Simulation summary

Crystal	Space group	Method	Energy separation ΔE to the next valence band [eV]
BiB3S6	P1, no. 1	r²SCAN	0.36
Mg2SnGeN4	Pmn21, no. 31	r²SCAN	0.02
KAcTe2	R-3m, no. 166	r2SCAN+rVV10	0.00
Tl2PdF4	C2/m	r²SCAN	0.38
K4Ru2OBr10	I4/mmm	r2SCAN+rVV10	0.00
zircon-type holmium orthovanadate	-	r²SCAN	0.07
RbAcTiS4	P21/m	r2SCAN+rVV10	0.00
InAlP2	P-4m2, no. 115	r²SCAN	0.00
C10H18Cl2O2	P21, no. 4	r2SCAN+rVV10	0.00
Ba4Se3S	Pmmm	r2SCAN+rVV10	0.00
KIn(CO3)2	R-3	r²SCAN	0.02
CaGaSb	Pnma, no. 62	r2SCAN+rVV10	0.00
C15H13N3O4	P21, no. 4	r2SCAN+rVV10	0.02
RbAg2PSe2S2	C2	r2SCAN+rVV10	0.90
Ba4Sb2SiSe11	Cmc21, no. 36	r2SCAN+rVV10	0.02
cubic perovskite CsCaBr3	Pm-3m	r2SCAN+rVV10	0.00
KCuSe	Cmcm, no. 63	r2SCAN+rVV10	0.14
Sr3Nd2UAs6	C2/m, no. 12	r2SCAN+rVV10	0.16
Na2TlAgF6	R3, no. 146	r²SCAN	0.00